Formula; Space group; Functional; Result
SrZnBiH; P3m1; r2SCAN meta-GGA; conventional cell volume (Z = 1) 90.17 Å³
W3MoS8; P-6m2; GFN1-xTB (tight binding); conventional cell volume (12 atoms) 205.7 Å³
InGa2PAs2; P3m1; PET-OMat-S (machine-learned potential); conventional cell volume (6 atoms) 148.4 Å³
AgGaOS; R3m; DFT (PBEsol); conventional cell volume (hexagonal axes, 12 atoms) 169.3 Å³
Y2Hf3N4; P-3m1; HSE06 hybrid DFT; conventional cell volume (Z = 1) 126.5 Å³
InGaTe3; C2/m; WC; conventional cell volume (Z = 4) 616.9 Å³
Ag2CdGeS3Se; Cm; PET-OMat-S (machine-learned potential); "conventional cell volume 391.3 Å³; number of atoms in the cell 16"
TaNb3P8; P1; r2SCAN meta-GGA; "conventional cell volume (12 atoms) 192.2 Å³; volume per atom 16.02 Å³"
IrAg2CuAl2; P-4m2; MACE-MPA-0 (machine-learned potential); "conventional cell volume 109.5 Å³; number of atoms in the cell 6"
Nb2VCo9; P63mc; DFT (PBE); "conventional cell volume 290.2 Å³; number of formula units Z 2"
TaRuAu; I4mm; HSE06 hybrid DFT; "conventional cell volume 97.38 Å³; number of formula units Z 2"
Sb2SeTe2; P-1; rev-vdW-DF2; "conventional cell volume (Z = 3) 462.3 Å³; volume per atom 30.82 Å³"
Sc2InTe; P63/mmc; PET-OMat-S (machine-learned potential); "conventional cell volume 205.5 Å³; number of atoms in the cell 8"
SnSi3O8; Cmmm; rigid-ion Morse (force field); conventional cell volume (24 atoms) 220.6 Å³
LiV4O6; Ia-3; r2SCAN meta-GGA; "conventional cell volume (Z = 8) 874.7 Å³; volume per atom 9.940 Å³"
SnO2 (stannic oxide); P3121; DFT-LDA; conventional cell volume (Z = 3) 128.6 Å³
Ca2PdPtGa4Sn2; Amm2; mBEEF; conventional cell volume (Z = 2) 422.5 Å³
Cs2Ni3S2; R-3m; r2SCAN meta-GGA; conventional cell volume (hexagonal axes, 21 atoms) 599.6 Å³
Sc2GeSiO7; Cm; DFT (PBEsol); "conventional cell volume 261.8 Å³; number of atoms in the cell 22; volume per atom 11.90 Å³"
Nb2VN3; P-6m2; r2SCAN meta-GGA; "conventional cell volume 60.78 Å³; number of formula units Z 1"
Ta2RhAu; P4/mmm; HSE06 hybrid DFT; conventional cell volume (4 atoms) 64.71 Å³
Ti3Cu4Ge4; Immm; r2SCAN meta-GGA; conventional cell volume (22 atoms) 319.2 Å³
Zn2SSe; P3m1; Stillinger-Weber (force field); "conventional cell volume 342.0 Å³; number of atoms in the cell 16"
TlInCl4Br2; P1; vdW-DF-cx; "conventional cell volume 233.8 Å³; number of formula units Z 1"